Simulation summary

formula  space group  system  method  surface ionization potential [eV]
Y7ScO12 (110)  C2/c, #15  outermost layer YO2, subsurface Y2O2, from the bulk band edges  HSE06  5.98
BaCoO2 (10-10)  P3_121, #152  6.6 Å slab  r²SCAN  3.25